DFT results

Formula, Space group, Functional, DOS at the Fermi level [per eV per atom]
CaLa2Mg2, "Cmcm, No. 63", r2SCAN meta-GGA, 1.00